Calculated properties

Q: What does r²SCAN+rVV10 give for MgSn3Br8 in R-3m?
A: The formation energy per atom is -1.0 eV/atom.

Task: estimate the r2SCAN result for Mg4GeS5 in I4.
Answer: mass density 3.01 g/cm^3 and atomization energy per atom 3.90 eV/atom

Q: What does HSE06 give for LiMgGaF₆ in P4₂nm, tetragonal?
A: The calculated min. direct gap is 8.76 eV.

Task: estimate the r2SCAN result for Re₄OsAl₃ in P4/mmm, tetragonal.
Answer: formation energy per atom -0.3 eV/atom